Simulation summary

r²SCAN run on Sc5BiTe4 in Immm finished: a = 4.176 Å, lattice constant b = 5.916 Å, lattice parameter c = 20.90 Å
r²SCAN+rVV10 with HSE06 band edges run on 2D heterostructure SnS/ZrSe2 (remark: unreliable, as it has next to no gap; this method failed a lab check: barrier for holes) finished: valence band lineup (ZrSe2 measured from SnS) = -0.497 eV
r²SCAN run on Ba5Ga5Ge in P-6m2 finished: 4s orbital population per Ge atom (occupied states) = 1.7, E_F-referenced center of mass of the occupied Ge 4s partial DOS = -7.13 eV, 4p orbital population per Ge atom (occupied states) = 4.2, E_F-referenced center of mass of the occupied Ge 4p partial DOS = -0.95 eV
r²SCAN run on CrPtZn2 in Fm-3m finished: absorptive part of the interband relative permittivity at 0.5 eV = 28, absorptive part of the interband relative permittivity at 0.75 eV = 25, absorptive part of the interband relative permittivity at 1 eV = 22, absorptive part of the interband relative permittivity at 1.25 eV = 21, absorptive part of the interband relative permittivity at 1.5 eV = 23, absorptive part of the interband relative permittivity at 2 eV = 18
r²SCAN run on Bi6MgNb3O18 in P1, (100)-oriented surface, outermost layer O, subsurface Bi, from the bulk band edges finished: surface ionization potential (IP) = 6.28 eV
optB88-vdW run on CaMn2O8 in P-3m1 (remark: without LO-TO splitting) finished: highest phonon wavenumber at q = 0 (without LO–TO splitting) = 981 1/cm
r²SCAN run on NpZrN2Te in P21/m finished: nearest-neighbour bond length d(Zr–N) = 2.10 Å, nearest-neighbour bond length d(Np–N) = 2.23 Å, nearest-neighbour bond length d(Zr–Te) = 3.06 Å
r²SCAN run on LaTa3O9 in P21/m finished: nearest-neighbour bond length d(Ta–O) = 1.85 Å, nearest-neighbour bond length d(La–O) = 2.49 Å